Calculated properties

HfZr2N4 (Cmcm); DFT (r2SCAN); total magnetic moment: 0.00 μB per formula unit
Ca2OsBiO6 (R-3, No. 148); DFT (r2SCAN) (remark: another spin order may be lower); total magnetic moment per formula unit: 3.0 μB
KMoOsO6 (P-31c, No. 163); DFT-PBEsol (remark: doubtful; another spin order may be lower); magnetic moment: 1.33 μB/formula unit
BiSc3Te2 (Immm, No. 71); DFT (r2SCAN); total spin moment per formula unit: 0.00 μB